DFT results

NaYCl4 (sodium yttrium chloride) (Imma) was studied in r2SCAN+rVV10, where its volume of the unit cell equals 643.0 Å³ and its number of atoms in the cell equals 24.
ordered In0.25Al0.75P0.5As0.5 (Cmm2) was studied in PBE0, where its unit cell volume equals 365.5 Å³ and its number of atoms in the cell equals 16.
Within DFT-r2SCAN, YGaTeO6 (P-31c) is found to have a cell volume of 220.3 Å³ and a number of atoms in the cell of 18.
Within DFT-r2SCAN, Si3GeO8 (P2) is found to have a conventional cell volume of 96.29 Å³ and a number of formula units Z of 1.